hybrid DFT (HSE06) run on YAlSi (I41md), neutral Si-on-Al antisite, 30-atom cell finished: density of states within about 0.4 eV of the Fermi level = 0.261 states/eV per atom
hybrid DFT (HSE06) run on Zr3WN6 (Cmc21) finished: volume = 12.4 Å³/atom
DFT (r2SCAN) run on GdCd2(10-11) surface (P6/mmm), Cd-terminated, with Gd beneath finished: work function = 3.54 eV
DFT (r2SCAN) run on LaMnCoSi2(103) surface (I-4m2), Mn-terminated, with Si beneath finished: work function = 3.40 eV